Computed values

1. CrMo3O12 (Pm): r²SCAN+rVV10 volume of the unit cell 193.9 Å³, number of formula units Z 1, volume per atom 12.12 Å³
2. InMgO₂ (P4/nmm): r2SCAN volume of the unit cell (80 atoms) 1122 Å³
3. Sr₂OS (R3̄m): PBEsol volume of the unit cell (hexagonal axes) 256.9 Å³, number of formula units Z 3
4. Ti₂HfTe₃ (P6̄2c): PBEsol volume of the unit cell 255.6 Å³, number of atoms in the cell 12
5. Hf₂ScB₆ (P6/mmm): PET-OMat-S (machine-learned potential) volume of the unit cell 89.67 Å³, number of atoms in the cell 9
6. Al₃Ta₃Ti (P6̄m2): r2SCAN volume of the unit cell (7 atoms) 115.8 Å³, volume per atom 16.54 Å³
7. Ba3Sc2O6 (I4/mmm): MACE-MPA-0 (machine-learned potential) volume of the unit cell (Z = 2) 380.7 Å³
8. CuPt-ordered GaInSb₂: LDA volume of the unit cell (hexagonal axes) 368.9 Å³, number of atoms in the cell 12
9. Na8InAg3Pb4 (P-6m2): PBE volume of the unit cell (Z = 1) 469.1 Å³
10. antifluorite sodium selenide: PBEsol volume of the unit cell 311.6 Å³, number of atoms in the cell 12, volume per atom 25.97 Å³
11. Ni3Rh8 (C2/m): r2SCAN volume of the unit cell (Z = 2) 287.1 Å³
12. RhNiScY (F4̄3m): r2SCAN volume of the unit cell 286.4 Å³, number of atoms in the cell 16